Q: What does PET-OMat-S (machine-learned potential) give for CrRh3 [Pmmn]?
A: The volume of the conventional unit cell (8 atoms) is 107.3 Å³.

Task: estimate the DFT-r2SCAN result for Rb2HfZr3O9 [R3m].
Answer: unit cell volume (hexagonal axes, 45 atoms) 694.8 Å³

Task: estimate the DFT-r2SCAN result for SrRu2O6 [P-31m].
Answer: unit cell volume (Z = 1) 122.3 Å³

Q: What does EAM (force field) give for ZrTiCu2 [Pmma] (remark: doubtful: it relaxed to a cell whose proportions differ from the given one's by over 8%)?
A: The volume of the unit cell is 123.6 Å³ and the number of formula units Z is 2.

Task: estimate the DFT-PBE result for Ag3CuI4 [P-43m].
Answer: cell volume V (Z = 1) 273.1 Å³

Q: What does DFT-PBEsol give for MgAgN [Pnma]?
A: The unit cell volume (Z = 4) is 154.9 Å³.

Task: estimate the DFT-HSE06 result for LuInSe2 [R-3m].
Answer: volume of the unit cell (hexagonal axes) 333.8 Å³ and number of formula units Z 3

Task: estimate the DFT-r2SCAN result for Ti6BP2 [P-62m].
Answer: cell volume (Z = 1) 125.7 Å³

Q: What does DFT-PBEsol give for B27 titanium monosilicide?
A: The cell volume V is 116.7 Å³ and the number of atoms in the cell is 8.

Task: estimate the DFT-r2SCAN result for Y2In [P63/mmc].
Answer: unit cell volume 170.6 Å³, number of atoms in the cell 6 and volume per atom 28.43 Å³

Q: What does DFT-r2SCAN give for Mo3Co2Be18 [Fd-3m]?
A: The volume of the conventional unit cell (Z = 8) is 1724 Å³.

Task: estimate the r2SCAN+U result for CrF2 (chromium(II) fluoride) [I4/mcm].
Answer: unit cell volume (Z = 4) 171.7 Å³

Task: estimate the CHGNet 0.3.0 (machine-learned potential) result for Ni3In2Bi2 [C2/m].
Answer: unit cell volume 277.3 Å³ and number of atoms in the cell 14

Q: What does DFT-HSE06 give for Pb2CuO4 [I4/mmm]?
A: The volume of the unit cell is 182.9 Å³ and the number of formula units Z is 2.

Q: What does DFT-r2SCAN give for ZrAl8C7 [R-3m]?
A: The volume of the unit cell (hexagonal axes) is 559.7 Å³ and the number of atoms in the cell is 48.

Q: What does PET-OMat-S (machine-learned potential) give for CdAs2 (cadmium diarsenide) [I4122]?
A: The cell volume (Z = 4) is 319.5 Å³ and the volume per atom is 26.63 Å³.

Q: What does DFT-r2SCAN give for Au5Pd2Zn [I4/mmm]?
A: The cell volume is 262.8 Å³, the number of atoms in the cell is 16 and the volume per atom is 16.43 Å³.

Task: estimate the TM result for Pd5Pt7Al4 [Amm2].
Answer: volume of the unit cell (32 atoms) 463.3 Å³

Q: What does DFT-PBEsol give for Ge3SeTe2 [P-3m1]?
A: The volume of the unit cell is 145.4 Å³, the number of formula units Z is 1 and the volume per atom is 24.24 Å³.

Task: estimate the vdW-DF-cx result for CeB4 (cerium tetraboride) [P4/mbm].
Answer: volume of the unit cell 208.4 Å³ and number of atoms in the cell 20

Task: estimate the DFT (LDA) result for Ga6P5As [Pmm2].
Answer: unit cell volume 241.3 Å³, number of atoms in the cell 12 and volume per atom 20.10 Å³

Task: estimate the DFT-r2SCAN result for wurtzite aluminum nitride.
Answer: unit-cell volume 41.55 Å³ and number of formula units Z 2

Task: estimate the PET-MAD-S 1.6 (machine-learned potential) result for Mg4LaY [F-43m].
Answer: conventional cell volume 649.5 Å³ and number of atoms in the cell 24

Task: estimate the vdW-DF2 result for LaVO4 [P21/c].
Answer: unit cell volume (24 atoms) 358.1 Å³

Q: What does EAM (force field) give for 4H-silver [P63/mmc]?
A: The unit cell volume is 68.41 Å³ and the number of atoms in the cell is 4.

Q: What does PET-OMat-S (machine-learned potential) give for BeS (beryllium sulfide) [P42/mnm]?
A: The cell volume V (Z = 4) is 121.2 Å³.

Task: estimate the DFT-r2SCAN result for FrHPO3F [P-1].
Answer: unit cell volume 241.2 Å³, number of formula units Z 2 and volume per atom 17.23 Å³

Q: What does DFT-r2SCAN give for Mg2ZrIr3 [P-3m1]?
A: The volume of the unit cell is 94.62 Å³ and the number of formula units Z is 1.

Task: estimate the DFT-r2SCAN result for BaLuCuTe3 [Cmcm].
Answer: unit cell volume (Z = 4) 739.0 Å³

Q: What does DFT-r2SCAN give for CaZn3O4 [P-43m]?
A: The cell volume V (Z = 1) is 103.9 Å³.

Task: estimate the vdW-DF-C09 result for MgCd2ZnS4 [Cm].
Answer: unit-cell volume 371.0 Å³ and number of formula units Z 2

Q: What does HSE06+D3 give for TiSeCl [P21/m]?
A: The unit cell volume is 130.0 Å³ and the number of formula units Z is 2.